DFT results

We ran r2SCAN on Rb3Au7 (space group Cmmm) and found that its colour CIELAB (L*) is 67, its colour CIELAB (a*) is 0.00, its colour CIELAB (b*) is -10 and its colour CIELAB (C*) is 10.